Simulation summary

Formula & Space group & Functional & Result \\
\hline
Ca6Ti3Ta5N14 & P2/m & DFT (r2SCAN) & unit cell volume 648.5 Å³; number of formula units Z 2; volume per atom 11.58 Å³ \\
InCdSb & P6_3mc & DFT (r2SCAN) & cell volume V 167.1 Å³; number of formula units Z 2 \\